Computed values

crystal & symmetry & method & result \\
\hline
C$_{2}$SiTaTi$_{2}$ & P$\bar{6}$m2, #187 & GGA-PBE & unit cell volume 147.9 Å³; number of formula units Z 2 \\
CsK$_{4}$BaMg$_{8}$Ga$_{8}$(NO)F$_{48}$·2H$_{2}$O & P1, #1 & r²SCAN & conventional cell volume (78 atoms) 1077 Å³; volume per atom 13.81 Å³ \\
Mg$_{2}$Ru$_{2}$Sn & P4/mbm, #127 & r²SCAN & unit-cell volume (10 atoms) 182.7 Å³; volume per atom 18.27 Å³ \\
IMgPZn & Pmm2, #25 & r²SCAN & unit-cell volume 111.6 Å³; number of atoms in the cell 4 \\
Lu3Pb7 & Cmmm & r²SCAN+SOC & volume of the unit cell (Z = 2) 548.8 Å³; volume per atom 27.44 Å³ \\
N$_{2}$TaW & P31m, #157 & HSE & unit cell volume (12 atoms) 131.9 Å³ \\
Ta3Ru4Cu & Pmmm & MACE-MPA-0 (machine-learned potential) & unit cell volume (8 atoms) 121.2 Å³ \\
LaSn$_{2}$SrZn$_{2}$ & P$\bar{3}$m1, #164 & r²SCAN & unit cell volume (Z = 1) 164.4 Å³ \\